- LaTa2Fe3 [P4/mmm]: PET-OMat-S (machine-learned potential) cell volume 97.41 Å³, number of atoms in the cell 6, volume per atom 16.23 Å³
- Au5Cu [P4/mmm]: HSE06 unit-cell volume 99.94 Å³, number of formula units Z 1
- O3-NaCoO2 [R-3m]: PBE volume of the conventional unit cell (hexagonal axes) 117.2 Å³, number of formula units Z 3
- Si2CP4 [Aea2]: r2SCAN unit cell volume (28 atoms) 588.9 Å³
- SrCaPI [R3m]: PBEsol volume of the unit cell (hexagonal axes, Z = 3) 371.7 Å³
- PbH<sub>2</sub>CdO<sub>2</sub>Cl<sub>2</sub> [P3m1, trigonal]: WC unit-cell volume 128.0 Å³, number of formula units Z 1
- intermetallic Ti<sub>4</sub>TaCu<sub>3</sub> [P4/mmm, tetragonal]: r2SCAN cell volume 120.5 Å³, number of atoms in the cell 8, volume per atom 15.07 Å³
- BaHOBr [Pnma, orthorhombic]: HSE06 unit-cell volume (16 atoms) 358.7 Å³, volume per atom 22.42 Å³
- intermetallic Y<sub>5</sub>Mg [Cm, monoclinic]: r2SCAN unit cell volume (Z = 2) 380.4 Å³, volume per atom 31.70 Å³
- intermetallic Sc<sub>3</sub>Sn [P6<sub>3</sub>/mmc, hexagonal]: r2SCAN conventional cell volume (8 atoms) 182.3 Å³
- Pb3ZnTiGe4O14 [C2]: PBEsol unit cell volume 624.2 Å³, number of atoms in the cell 46
- CaCeCuS4 [P21/m]: r2SCAN unit cell volume 287.3 Å³, number of formula units Z 2, volume per atom 20.52 Å³
- In<sub>10</sub>PN [P2/m, monoclinic]: PET-OMAD-S (machine-learned potential) cell volume 280.7 Å³, number of formula units Z 1
- CaBeB<sub>14</sub> (calcium beryllium boride) [Imma, orthorhombic]: r2SCAN cell volume 490.2 Å³, number of formula units Z 4
- intermetallic Hf<sub>3</sub>ZrCu<sub>4</sub> [P4/mmm, tetragonal]: r2SCAN (remark: doubtful) conventional cell volume 134.7 Å³, number of atoms in the cell 8
- rhombohedral germanium monoselenide: PET-OMAD-S (machine-learned potential) volume of the conventional unit cell (hexagonal axes, Z = 3) 132.1 Å³
- InGaAl₄Sb₄P₂ [Cm]: PBEsol cell volume (Z = 2) 643.6 Å³
- intermetallic Y<sub>2</sub>Ag<sub>2</sub>Cd<sub>3</sub> [C2/m, monoclinic]: r2SCAN+rVV10 volume of the unit cell 311.6 Å³, number of formula units Z 2
- arsenic pentafluoride (AsF<sub>5</sub>) [P6<sub>3</sub>/mmc, hexagonal]: r2SCAN+D4 conventional cell volume (Z = 2) 169.8 Å³
- Sr<sub>2</sub>ZrTiO<sub>6</sub> (strontium zirconium titanium oxide) [P4/mmm, tetragonal]: MACE-MPA-0 (machine-learned potential) unit-cell volume 134.9 Å³, number of atoms in the cell 10, volume per atom 13.49 Å³
- intermetallic PtAgCu<sub>2</sub> [Fm-3m, cubic]: PBEsol cell volume V (16 atoms) 216.6 Å³
- niobium arsenide (NbAs) [P-6m2, hexagonal]: PBE+D3(BJ)-ATM unit cell volume (Z = 1) 34.33 Å³
- TaGeAs [Pnma, orthorhombic]: r2SCAN volume of the unit cell 203.5 Å³, number of formula units Z 4, volume per atom 16.96 Å³
- intermetallic VMo [Pm-3m, cubic]: r2SCAN cell volume 28.57 Å³, number of formula units Z 1